Crystal, Symmetry, Method, Result
Mn2FeNi, P4/mmm, PBE+rVV10L, unit cell volume 93.27 Å³; number of atoms in the cell 8; volume per atom 11.66 Å³
AlGaS2Te, Pmm2, PET-MAD-S 1.6 (machine-learned potential), unit cell volume 516.5 Å³; number of atoms in the cell 20; volume per atom 25.83 Å³
MgAl2Si2, P-3m1, PET-MAD-S 1.6 (machine-learned potential), unit cell volume (5 atoms) 95.48 Å³; volume per atom 19.10 Å³
Pt2AgCu3, P4/mmm, r2SCAN+D3(BJ), unit cell volume (Z = 1) 80.76 Å³
Na2PdSe2, Cmc2_1, r2SCAN+rVV10, unit cell volume (Z = 4) 439.2 Å³
GeSb3O6, P2_1, r2SCAN meta-GGA, unit cell volume 653.2 Å³; number of formula units Z 4
Ba3Sc2Bi4, C2/m, HSE06 hybrid DFT, unit cell volume 711.8 Å³; number of atoms in the cell 18
ThPt, Cmcm, r2SCAN meta-GGA, unit cell volume 197.3 Å³; number of atoms in the cell 8
Ti6BSi2, P-62m, GGA-PBEsol, unit cell volume 128.5 Å³; number of formula units Z 1; volume per atom 14.28 Å³
NbVIr10, C2/m, SCAN+rVV10, unit cell volume (Z = 2) 329.6 Å³; volume per atom 13.73 Å³
zinc-blende GaN, F-43m, LAK, unit cell volume 94.26 Å³; number of formula units Z 4
CuIn3P2S2, P-4m2, GGA-PBEsol, unit cell volume (Z = 1) 184.3 Å³
Cu, -, r2SCAN meta-GGA, unit cell volume (4 atoms) 45.91 Å³
CuAu-ordered Ga0.5Al0.5N, -, GGA-PBEsol, unit cell volume 43.68 Å³; number of atoms in the cell 4
KMgH2(BH4), Cmcm, r2SCAN meta-GGA, unit cell volume (36 atoms) 439.2 Å³
Co7Pd, Fm-3m, r2SCAN meta-GGA, unit cell volume 366.7 Å³; number of atoms in the cell 32